Simulation summary

amorphous Fe77B12Zr11 | r2SCAN meta-GGA (remark: a learned potential made the glass) | harmonic vibrational heat capacity per unit mass at 100 K: 0.232 kJ/(kg K) | harmonic vibrational heat capacity per unit mass at 150 K: 0.317 kJ/(kg K) | harmonic vibrational heat capacity per unit mass at 200 K: 0.365 kJ/(kg K) | harmonic vibrational heat capacity per unit mass at 250 K: 0.392 kJ/(kg K) | harmonic vibrational heat capacity per unit mass at room temperature: 0.410 kJ/(kg K) | harmonic vibrational heat capacity per unit mass at 400 K: 0.430 kJ/(kg K)
hcp Xe (P63/mmc) | r2SCAN+rVV10 | stiffness coefficient c11: 8.4 GPa | stiffness coefficient c12: 2.5 GPa | stiffness coefficient c13: 1.7 GPa | stiffness coefficient c33: 9.2 GPa | stiffness coefficient c44: 2.3 GPa
CaFeRuSi2 (#119) | r2SCAN + SOC | magnetic anisotropy energy density: 0.47 MJ/m³ | magnetic anisotropy energy (MAE): 0.24 meV per magnetic atom | magnetocrystalline anisotropy field μ₀H_A: 3.6 T | hardness parameter κ: 2.35 | upper limit of the energy product: 21 kJ/m³ | spin-only saturation magnetization μ₀M_s: 0.33 T
GeBiSbSe4 (#6) | SCAN+rVV10 (remark: doubtful: it includes the strain energy of another functional's geometry) | enthalpy of formation: -0.23 eV per atom
Fe4Pd5Pt2 (#12) | r2SCAN + SOC | spin-only saturation magnetization μ₀M_s: 1.14 T
InGa2BSb3P (#8), +2% equibiaxial strain in (010), other strain components zero | PET-OMat-S (machine-learned potential) | lowest ω_opt(Γ) (< 0 if imaginary): 33.35 1/cm
FrH2AsO4 (#43) | r2SCAN meta-GGA | electron effective mass: 0.45 m₀
corundum (Al2O3), Zn-C pair (Zn_Al–C_Al) | PBE0 (remark: C_Al–Zn_Al(-3) has rearranged away from the named sites; the host may rearrange around C_Al–Zn_Al(-3); C_Al–Zn_Al(-6) has rearranged away from the named sites; the host may rearrange around C_Al–Zn_Al(-6); C_Al–Zn_Al(-6) may not be converged) | (3−/6−) level relative to the valence band maximum: 7.08 eV
Yb3Ni6Si2 (Im-3m) | r2SCAN meta-GGA | stiffness coefficient c11: 180 GPa | stiffness coefficient c12: 80.0 GPa | stiffness coefficient c44: 83.3 GPa
Sr6Y2Al4O15 (#5) | r2SCAN meta-GGA | nb: 1.798 | index of refraction (polarization at polar angle 35° from z, azimuth 0° from x): 1.809 | index of refraction (polarization at polar angle 55° from z, azimuth 180° from x): 1.817
Ca2Pt3Ga4Sn (#115) | r2SCAN meta-GGA | ħω_p: 5.20 eV | r.m.s. Fermi speed: 7.04 ×10⁵ m/s | product of electrical resistivity ρ and carrier mean free path λ: 13.0 ×10⁻¹⁶ Ω m² | minimum unscreened plasma frequency: 3.21 eV | max. plasma freq.: 5.95 eV | product of bulk resistivity and mean free path (ρ0λ) along the optimal axis: 9.81 ×10⁻¹⁶ Ω m²
B1 NaI(100) on top of tetragonal InGaSb2(001) [zincblende (100)] | r2SCAN+rVV10 with HSE06 band edges | Ev(NaI) - Ev(InGaSb2): -2.82 eV | Ec(NaI) - Ec(InGaSb2): 1.53 eV
wolframite-type MgMoO4 (P2/c) | r2SCAN+U | enthalpy of formation: -2.40 eV per atom; vs expt.: MgMoO4 (C2/m): formation enthalpy -329.9 kcal/mol (298 K)
YPb2 (#63) | r2SCAN meta-GGA | theoretical band gap in the presence of spin-orbit coupling: 0.00 eV
Ag2ZnZr2F14 (#12) | HSE06 hybrid DFT | theoretical energy gap: 2.96 eV
BaSnO2 (#59) | WC (remark: doubtful) | electron effective mass: 1.05 m₀
NiPtAl2 (#123), -1.6% uniaxial strain parallel to [001] | r2SCAN meta-GGA | lowest ω_opt(Γ) (< 0 if imaginary): 114.2 1/cm
Ni3Sn-type La3Al (P63/mmc) | r2SCAN meta-GGA | ħω_p: 3.53 eV | r.m.s. Fermi speed: 3.60 ×10⁵ m/s | product of electrical resistivity ρ and carrier mean free path λ: 15.1 ×10⁻¹⁶ Ω m² | minimum unscreened plasma frequency: 2.96 eV | max. plasma freq.: 3.78 eV | product of bulk resistivity and mean free path (ρ0λ) along the optimal axis: 13.2 ×10⁻¹⁶ Ω m²
PbTc2O6 (#166) | r2SCAN meta-GGA | DOS at EF with SOC: 0.20 per eV per atom
Cd3PbS2Te2 (#6) | HSE06 hybrid DFT | atomic volume: 31.6 Å^3/atom
Tl2AgIn3F12 (#166) | r2SCAN meta-GGA | ab-plane hole mass: 27 m₀ | hole effective mass along the c axis: 26 m₀
Ti3AlSi2 (Pnma) | r2SCAN meta-GGA | atomic volume: 15.4 Å^3/atom
ZrGe2 (Cmcm) | r2SCAN meta-GGA | upper limit of the phonon spectrum: 254 1/cm | DOS-weighted average phonon frequency ωav: 169 1/cm | Debye temperature θD from the average phonon frequency: 324 K | largest gap in the vibrational density of states (VDOS): 0 1/cm | zero-point vibrational energy: 31.4 meV per atom | specific heat at constant volume at 298 K: 0.298 kJ/(kg K)
PbNiAtO6 (#149) | HSE06 hybrid DFT | size of the largest magnetic moment inside any nickel atomic sphere: 1.72 μ_B | size of the largest magnetic moment inside any oxygen atomic sphere: 0.14 μ_B
NbV3O10 (#115) | r2SCAN+rVV10 | density of states effective mass for electrons: 4.2 m₀ | effective density of states at the conduction band edge at room temperature: 2.1e+20 per cm³ | energy offset of the second conduction band from the first: 0.74 eV | effective mass of holes: 2.4 m₀ | valence band DOS mass: 2.4 m₀ | effective valence band density of states (300 K): 9.3e+19 per cm³
TiNbVSn (#47) | r2SCAN meta-GGA | enthalpy of formation: -0.21 eV per atom
TaCu2Al (#123) | DFT (PBEsol) | elastic stiffness constant C13: 142.7 GPa | elastic stiffness constant C33: 201.3 GPa | elastic stiffness constant C44: 126.1 GPa | νH: 0.315 | longitudinal sound speed in the polycrystalline material: 5.067 km s⁻¹ | speed of sound (shear waves, polycrystal): 2.633 km s⁻¹
BaCu5Si2 (#71) | r2SCAN meta-GGA | average volume of barium atoms by Bader partitioning: 25.7 Å^3 | average volume of copper atoms by Bader partitioning: 16.0 Å^3 | average volume of silicon atoms by Bader partitioning: 16.4 Å^3
Sr2Mn(BO3)2 (#166) | r2SCAN+U | maximum local spin magnetic moment μ_spin within a sphere: 4.25 μ_B
hcp Zn, relaxed from hcp | r2SCAN meta-GGA | ρλ figure of merit for basal-plane transport: 10.66 10⁻¹⁶ Ω m² | product of resistivity and electron mean free path along the c direction: 7.772 10⁻¹⁶ Ω m²
Lu2FeTiO6 (#2) | r2SCAN+U | electron effective mass: 4.10 m₀
Mg2Y3 (#123), at a pressure of 6 GPa | DFT (PBEsol) | atomic volume: 24.4 Å^3/atom